MnFe3V2(PO4)6 [P1] by r2SCAN+U -> distance to the convex hull 54 meV/atom, density 3.48 g/cm3
Ca<sub>3</sub>Cr<sub>2</sub>(SeO<sub>3</sub>)<sub>6</sub> [R-3c, #167] by r2SCAN+U -> distance to the convex hull 0.0 meV/atom, density 4.04 g/cm3
Ba<sub>7</sub>H<sub>12</sub>I<sub>2</sub> [P-6, #174] by r2SCAN -> distance to the convex hull 5 meV/atom, E<sub>coh</sub> 3.01 eV/atom, density 4.56 g/cm3, spin-orbit-corrected formation energy per atom -0.870 eV/atom
Fr3PaTe4 [Cmmm] by r2SCAN+rVV10 -> distance to the convex hull 26 meV/atom, density 6.05 g/cm3, spin-orbit-corrected formation energy per atom -1.148 eV/atom
SnF<sub>3</sub> [C2/c, #15] by r2SCAN -> distance to the convex hull 0.0 meV/atom, E<sub>coh</sub> 4.08 eV/atom, density 4.64 g/cm3, spin-orbit-corrected formation energy per atom -2.597 eV/atom
bismuthyl nitrate (BiO(NO<sub>3</sub>)) [Aem2, #39] by r2SCAN+rVV10 -> distance to the convex hull 43 meV/atom, E<sub>coh</sub> 3.89 eV/atom, density 6.08 g/cm3, spin-orbit-corrected formation energy per atom -0.690 eV/atom; vs experiment: BiO(NO3) (phase not stated): density = 4.93 g/cm³ (298 K)
C4H6N8O8 [P21] by r2SCAN+rVV10 -> distance to the convex hull 721 meV/atom, E<sub>coh</sub> 4.17 eV/atom, density 2.01 g/cm3
RbLiCuF6 [Imma] by r2SCAN -> distance to the convex hull 58 meV/atom, E<sub>coh</sub> 3.42 eV/atom, density 3.63 g/cm3
PbPa2Se6 [P-31m] by r2SCAN+rVV10 -> distance to the convex hull 43 meV/atom, E<sub>coh</sub> 4.94 eV/atom, density 6.77 g/cm3, spin-orbit-corrected formation energy per atom -1.261 eV/atom
La<sub>4</sub>Cu<sub>4</sub>O<sub>4</sub>Se<sub>3</sub>S [P4mm, #99] by r2SCAN -> distance to the convex hull 0.0 meV/atom, E<sub>coh</sub> 5.56 eV/atom, density 6.64 g/cm3
Cs<sub>3</sub>Ca<sub>2</sub>CdCl<sub>9</sub> [P-3m1, #164] by r2SCAN+rVV10 -> distance to the convex hull 0.0 meV/atom, E<sub>coh</sub> 3.74 eV/atom, density 3.35 g/cm3
C<sub>10</sub>H<sub>17</sub>IO<sub>5</sub> [P2<sub>1</sub>, #4] by r2SCAN+rVV10 -> distance to the convex hull 207 meV/atom, E<sub>coh</sub> 4.37 eV/atom, density 1.89 g/cm3, spin-orbit-corrected formation energy per atom -0.353 eV/atom
RuOBr2 [Immm] by r2SCAN+rVV10 -> distance to the convex hull 0.0 meV/atom, E<sub>coh</sub> 3.83 eV/atom, density 5.57 g/cm3
silver hexaselenohypodiphosphate (Ag<sub>2</sub>PSe<sub>3</sub>) [P2<sub>1</sub>2<sub>1</sub>2<sub>1</sub>, #19] by r2SCAN -> distance to the convex hull 0.0 meV/atom, E<sub>coh</sub> 2.96 eV/atom, density 5.79 g/cm3
Ba<sub>2</sub>AlSiP [P2<sub>1</sub>/m, #11] by r2SCAN+rVV10 -> distance to the convex hull 80 meV/atom, E<sub>coh</sub> 4.08 eV/atom, density 3.73 g/cm3
Mn(NH3)2F2 [C2/m] by r2SCAN+U+rVV10 -> distance to the convex hull 0.0 meV/atom, density 2.36 g/cm3
KLiFe2I8 [C2/m] by r2SCAN+U+rVV10 -> distance to the convex hull 81 meV/atom, density 4.05 g/cm3, spin-orbit-corrected formation energy per atom -0.640 eV/atom
C<sub>4</sub>H<sub>16</sub>Cl<sub>2</sub>N<sub>2</sub>O<sub>10</sub> [P2<sub>1</sub>/c, #14] by r2SCAN+rVV10 -> distance to the convex hull 584 meV/atom, E<sub>coh</sub> 3.61 eV/atom, density 1.83 g/cm3
Rb<sub>2</sub>NaTiCl<sub>6</sub> [C2/m, #12] by r2SCAN+U+rVV10 -> distance to the convex hull 7 meV/atom, density 2.75 g/cm3
As1 F8 I1 [#15] by r2SCAN+rVV10 -> distance to the convex hull 40 meV/atom, E<sub>coh</sub> 3.11 eV/atom, density 3.78 g/cm3, spin-orbit-corrected formation energy per atom -1.955 eV/atom
Cs<sub>2</sub>PuO<sub>5</sub> [P4/mmm, #123] by r2SCAN+rVV10 -> distance to the convex hull 96 meV/atom, E<sub>coh</sub> 4.56 eV/atom, density 5.26 g/cm3, spin-orbit-corrected formation energy per atom -2.204 eV/atom
NaAgCeCl6 [P-31c] by r2SCAN+rVV10 -> distance to the convex hull 9 meV/atom, E<sub>coh</sub> 3.73 eV/atom, density 3.37 g/cm3
K3Bi3HfSe8 [R-3m] by r2SCAN+rVV10 -> distance to the convex hull 9 meV/atom, E<sub>coh</sub> 3.62 eV/atom, density 5.57 g/cm3, spin-orbit-corrected formation energy per atom -0.980 eV/atom
LiCa<sub>2</sub>PaS<sub>5</sub> [Cmc2<sub>1</sub>, #36] by r2SCAN+rVV10 -> distance to the convex hull 83 meV/atom, E<sub>coh</sub> 5.13 eV/atom, density 3.59 g/cm3, spin-orbit-corrected formation energy per atom -1.990 eV/atom
Li<sub>3</sub>Tm<sub>2</sub>ScSe<sub>6</sub> [C2/m, #12] by r2SCAN (remark: 4f levels left out) -> distance to the convex hull 3 meV/atom, density 5.56 g/cm3
Ba<sub>2</sub>PuO<sub>3</sub>N [Immm, #71] by r2SCAN -> distance to the convex hull 12 meV/atom, E<sub>coh</sub> 5.56 eV/atom, density 7.62 g/cm3, spin-orbit-corrected formation energy per atom -2.664 eV/atom
Cs<sub>2</sub>PbBrCl<sub>3</sub> [I4mm, #107] by r2SCAN+rVV10 -> distance to the convex hull 22 meV/atom, E<sub>coh</sub> 3.32 eV/atom, density 3.98 g/cm3, spin-orbit-corrected formation energy per atom -1.835 eV/atom
TlTiSn<sub>2</sub>Cl<sub>8</sub> [P-1, #2] by r2SCAN+U+rVV10 -> distance to the convex hull 33 meV/atom, density 4.04 g/cm3, spin-orbit-corrected formation energy per atom -1.359 eV/atom
Rb<sub>2</sub>SiTe<sub>2</sub>Se [C2/m, #12] by r2SCAN+rVV10 -> distance to the convex hull 4 meV/atom, E<sub>coh</sub> 3.28 eV/atom, density 3.89 g/cm3, spin-orbit-corrected formation energy per atom -0.908 eV/atom
C<sub>16</sub>H<sub>12</sub>O [P-1, #2] by r2SCAN+rVV10 -> distance to the convex hull 192 meV/atom, E<sub>coh</sub> 5.35 eV/atom, density 1.38 g/cm3
Hf<sub>2</sub>FeCoIr<sub>2</sub>In<sub>2</sub> [P-4m2, #115] by r2SCAN -> distance to the convex hull 105 meV/atom, E<sub>coh</sub> 5.64 eV/atom, density 13.72 g/cm3
Rh2SeSBr2 [Cm] by r2SCAN+rVV10 -> distance to the convex hull 18 meV/atom, E<sub>coh</sub> 3.97 eV/atom, density 6.02 g/cm3